Calculated properties

- RbNaInI6 (P1): r²SCAN+rVV10 In 5s partial density of states at the Fermi level per eV per In atom 0.001, In 5p partial density of states at the Fermi level per eV per In atom 0.00, I 5p partial density of states at the Fermi level per eV per I atom 0.081
- hexagonal RhB: r²SCAN Rh 4d partial density of states at the Fermi level per eV per Rh atom 0.15, B 2p partial density of states at the Fermi level per eV per B atom 0.067
- Ca$_2$NiRhGa (Imm2, orthorhombic): r²SCAN Ca 3d partial density of states at the Fermi level per eV per Ca atom 0.25, Ni 3d partial density of states at the Fermi level per eV per Ni atom 0.46, Rh 4d partial density of states at the Fermi level per eV per Rh atom 0.43, Ga 4s partial density of states at the Fermi level per eV per Ga atom 0.048, Ga 4p partial density of states at the Fermi level per eV per Ga atom 0.58
- ZrPt$_2$ (Pnma, orthorhombic): r²SCAN Zr 4d partial density of states at the Fermi level per eV per Zr atom 0.40, Pt 5d partial density of states at the Fermi level per eV per Pt atom 0.14
- K$_2$Mn$_3$(AsO$_4$)$_3$ (C2/c, monoclinic): r²SCAN+U Mn 3d partial density of states at the Fermi level per eV per Mn atom 0.17, As 4s partial density of states at the Fermi level per eV per As atom 0.002, As 4p partial density of states at the Fermi level per eV per As atom 0.005, O 2p partial density of states at the Fermi level per eV per O atom 0.034
- tetragonal Sr-Pd-Pt-Al compound SrPdPtAl2 (P4/nmm): r²SCAN Sr 4d partial density of states at the Fermi level per eV per Sr atom 0.44, Pd 4d partial density of states at the Fermi level per eV per Pd atom 0.23, Pt 5d partial density of states at the Fermi level per eV per Pt atom 0.22, Al 3p partial density of states at the Fermi level per eV per Al atom 0.53
- Cu4P (I-42m): r²SCAN Cu 3d partial density of states at the Fermi level per eV per Cu atom 0.050, P 3p partial density of states at the Fermi level per eV per P atom 0.13
- ZrNi$_2$Ir (Pmmn, orthorhombic): r²SCAN Zr 4d partial density of states at the Fermi level per eV per Zr atom 0.29, Ni 3d partial density of states at the Fermi level per eV per Ni atom 0.73, Ir 5d partial density of states at the Fermi level per eV per Ir atom 0.59
- AgMg$_5$Se$_6$ (C2/m, monoclinic): r²SCAN Ag 4d partial density of states at the Fermi level per eV per Ag atom 0.76, Se 4p partial density of states at the Fermi level per eV per Se atom 0.71
- ordered CeSn$_{0.75}$Si$_{0.25}$ (Pm, monoclinic): r²SCAN Ce 5d partial density of states at the Fermi level per eV per Ce atom 0.39, Ce 4f partial density of states at the Fermi level per eV per Ce atom 0.18, Sn 5s partial density of states at the Fermi level per eV per Sn atom 0.008, Sn 5p partial density of states at the Fermi level per eV per Sn atom 0.11, Si 3p partial density of states at the Fermi level per eV per Si atom 0.11
- Ti$_6$Co$_5$Cu (Immm, orthorhombic): r²SCAN Ti 3d partial density of states at the Fermi level per eV per Ti atom 0.82, Co 3d partial density of states at the Fermi level per eV per Co atom 0.24, Cu 3d partial density of states at the Fermi level per eV per Cu atom 0.17
- Y$_4$Mg$_3$Pt (P4/mmm, tetragonal): r²SCAN Y 4d partial density of states at the Fermi level per eV per Y atom 0.93, Pt 5d partial density of states at the Fermi level per eV per Pt atom 0.16
- Fe3Ni4Pt (Pmma): r²SCAN Fe 3d partial density of states at the Fermi level per eV per Fe atom 0.41, Ni 3d partial density of states at the Fermi level per eV per Ni atom 0.44, Pt 5d partial density of states at the Fermi level per eV per Pt atom 0.36
- Ti10Si3As3 (P-62m): r²SCAN Ti 3d partial density of states at the Fermi level per eV per Ti atom 0.96, Si 3p partial density of states at the Fermi level per eV per Si atom 0.065, As 4s partial density of states at the Fermi level per eV per As atom 0.009, As 4p partial density of states at the Fermi level per eV per As atom 0.052
- Y$_3$ScIr$_4$ (P4/mmm, tetragonal): r²SCAN Y 4d partial density of states at the Fermi level per eV per Y atom 0.13, Sc 3d partial density of states at the Fermi level per eV per Sc atom 0.13, Ir 5d partial density of states at the Fermi level per eV per Ir atom 0.31
- Sc$_3$NiIr$_2$Al$_3$ (P-62m, hexagonal): r²SCAN Sc 3d partial density of states at the Fermi level per eV per Sc atom 0.69, Ni 3d partial density of states at the Fermi level per eV per Ni atom 0.36, Ir 5d partial density of states at the Fermi level per eV per Ir atom 0.37, Al 3p partial density of states at the Fermi level per eV per Al atom 0.44
- Pu2Al3Ge (R-3m): r²SCAN Pu 6d partial density of states at the Fermi level per eV per Pu atom 0.45, Pu 5f partial density of states at the Fermi level per eV per Pu atom 1.43, Al 3p partial density of states at the Fermi level per eV per Al atom 0.15, Ge 4s partial density of states at the Fermi level per eV per Ge atom 0.018, Ge 4p partial density of states at the Fermi level per eV per Ge atom 0.14
- alpha′-Ag3In (Pm-3m): r²SCAN Ag 4d partial density of states at the Fermi level per eV per Ag atom 0.047, In 5s partial density of states at the Fermi level per eV per In atom 0.11, In 5p partial density of states at the Fermi level per eV per In atom 0.57
- MoRu$_3$P$_2$ (Pmc2$_1$, orthorhombic): r²SCAN Mo 4d partial density of states at the Fermi level per eV per Mo atom 0.35, Ru 4d partial density of states at the Fermi level per eV per Ru atom 0.49, P 3p partial density of states at the Fermi level per eV per P atom 0.054
- LaRu$_2$Ga$_2$ (I4/mmm, tetragonal): r²SCAN La 5d partial density of states at the Fermi level per eV per La atom 0.61, La 4f partial density of states at the Fermi level per eV per La atom 0.077, Ru 4d partial density of states at the Fermi level per eV per Ru atom 1.29, Ga 4s partial density of states at the Fermi level per eV per Ga atom 0.042, Ga 4p partial density of states at the Fermi level per eV per Ga atom 0.58
- ordered Sr$_2$Sb$_{0.5}$As$_{0.5}$ (P4/mmm, tetragonal): r²SCAN+rVV10 Sr 4d partial density of states at the Fermi level per eV per Sr atom 0.52, Sb 5s partial density of states at the Fermi level per eV per Sb atom 0.026, Sb 5p partial density of states at the Fermi level per eV per Sb atom 0.069, As 4s partial density of states at the Fermi level per eV per As atom 0.032, As 4p partial density of states at the Fermi level per eV per As atom 0.075
- Gd$_5$Sn$_3$ (P6$_3$/mcm, hexagonal): r²SCAN Gd 5d partial density of states at the Fermi level per eV per Gd atom 0.41, Gd 4f partial density of states at the Fermi level per eV per Gd atom 0.004, Sn 5s partial density of states at the Fermi level per eV per Sn atom 0.002, Sn 5p partial density of states at the Fermi level per eV per Sn atom 0.059
- Hf$_3$Rh$_2$Si$_3$ (Cmcm, orthorhombic): r²SCAN Hf 5d partial density of states at the Fermi level per eV per Hf atom 0.80, Rh 4d partial density of states at the Fermi level per eV per Rh atom 0.58, Si 3p partial density of states at the Fermi level per eV per Si atom 0.19
- NiGa (C2/m, monoclinic): r²SCAN Ni 3d partial density of states at the Fermi level per eV per Ni atom 0.52, Ga 4s partial density of states at the Fermi level per eV per Ga atom 0.040, Ga 4p partial density of states at the Fermi level per eV per Ga atom 0.23